Computed values

ScAgF4 in P4/mmm by WC → cell volume V 74.97 Å³, number of formula units Z 1
Fe$_{2}$Co$_{2}$Ge in R$\bar{3}$m by MACE-MPA-0 (machine-learned potential) → cell volume V (hexagonal axes, Z = 3) 176.3 Å³
Ta$_{3}$N$_{2}$ in P6$_{3}$/mcm by r2SCAN meta-GGA → cell volume V (Z = 4) 246.6 Å³
zinc-blende GaSb in F-43m by MS2 → cell volume V 228.1 Å³, number of atoms in the cell 8
NbHfAl in Imma by r2SCAN+SOC → cell volume V 226.4 Å³, number of atoms in the cell 12
TiNbCo2Cu in Pmc21 by PET-OMat-S (machine-learned potential) → cell volume V (10 atoms) 137.8 Å³
Y$_{2}$Ti$_{2}$O$_{5}$S$_{2}$ in I4/mmm by r2SCAN meta-GGA → cell volume V (22 atoms) 326.3 Å³, volume per atom 14.83 Å³
Y2CoSb in P21/m by r2SCAN meta-GGA → cell volume V 194.9 Å³, number of formula units Z 2
CaNi$_{4}$Cu in P$\bar{6}$m2 by r2SCAN meta-GGA → cell volume V (Z = 1) 81.42 Å³, volume per atom 13.57 Å³
CaAgRhH$_{6}$ in F$\bar{4}$3m by r2SCAN meta-GGA → cell volume V (Z = 4) 344.7 Å³
OsSeTe in Pmn2$_{1}$ by GGA-PBE → cell volume V (Z = 2) 127.5 Å³
ZrFe2Si2 in I4/mmm by r2SCAN meta-GGA → cell volume V (Z = 2) 142.7 Å³, volume per atom 14.27 Å³
LiBa$_{2}$CuSb$_{2}$ in P$\bar{6}$m2 by N12 → cell volume V 176.2 Å³, number of atoms in the cell 6
C1b NiMnSb by DFT-LDA → cell volume V 189.5 Å³, number of formula units Z 4
YSc2GaN4 in R-3m by TPSS → cell volume V (hexagonal axes) 283.1 Å³, number of atoms in the cell 24
bcc Cr by GGA-PBE (remark: doubtful) → cell volume V 23.11 Å³, number of atoms in the cell 2, volume per atom 11.56 Å³
TiCo$_{6}$Sn$_{3}$Si$_{3}$ in P3m1 by GGA-PBE → cell volume V (13 atoms) 181.0 Å³, volume per atom 13.92 Å³
LiN3 in R-3m by GGA-PBEsol → cell volume V (hexagonal axes, 12 atoms) 130.2 Å³, volume per atom 10.85 Å³
Ti3Nb in Amm2 by PET-OMat-S (machine-learned potential) (remark: doubtful: it relaxed to a cell whose proportions differ from the given one's by over 8%) → cell volume V 140.6 Å³, number of formula units Z 2
NaZn$_{2}$In$_{2}$ in I4/mmm by DFT-LDA → cell volume V 208.2 Å³, number of atoms in the cell 10
CoNiCu in P4mm by r2SCAN meta-GGA → cell volume V (Z = 2) 65.64 Å³
Cd3Hg2Se5 in I-4m2 by GGA-PBEsol → cell volume V 570.8 Å³, number of atoms in the cell 20
MnNi7 in P-6m2 by r2SCAN meta-GGA → cell volume V (8 atoms) 87.33 Å³, volume per atom 10.92 Å³
FrLi$_{2}$As in Pmmn by BLYP → cell volume V (Z = 2) 241.5 Å³